NaZn(CO3)(OH) (space group Pc); r²SCAN; rigidity modulus 20.8 GPa; E 55.7 GPa; Poisson coefficient 0.34; mass density 3.28 g/cm³; bulk modulus B 57.8 GPa; universal anisotropy index A^U 0.94
Sc3HfIr2 (space group Pmc21); r²SCAN; rigidity modulus 25.0 GPa; E 69.6 GPa; Poisson coefficient 0.39; mass density 9.75 g/cm³; bulk modulus B 105 GPa; universal anisotropy index A^U 1.4
BaCaNi2Si2 (space group P4mm); r²SCAN+rVV10; rigidity modulus 22.7 GPa; E 54.7 GPa; Poisson coefficient 0.21; mass density 4.28 g/cm³; bulk modulus B 24.9 GPa; universal anisotropy index A^U 2.4
K3MnO3 (space group P21/c); r²SCAN; rigidity modulus 19 GPa; E 50 GPa
CaZnBi2 (space group P4/nmm); r²SCAN; rigidity modulus 18 GPa; E 47 GPa
VCuZn (space group Cmme); r²SCAN; rigidity modulus 43.3 GPa; E 118 GPa; Poisson coefficient 0.36; mass density 7.78 g/cm³; bulk modulus B 144 GPa; universal anisotropy index A^U 3.1
(NH4)2SrFe(CN)6·2H2O (space group C2/c); r²SCAN+rVV10; rigidity modulus 11.8 GPa; E 32.0 GPa; Poisson coefficient 0.36; mass density 1.91 g/cm³; bulk modulus B 37.0 GPa; universal anisotropy index A^U 1.4
Y4TiO4Se4 (space group C2/m); r²SCAN; rigidity modulus 43.5 GPa; E 111 GPa; Poisson coefficient 0.27; mass density 5.24 g/cm³; bulk modulus B 79.9 GPa; universal anisotropy index A^U 0.33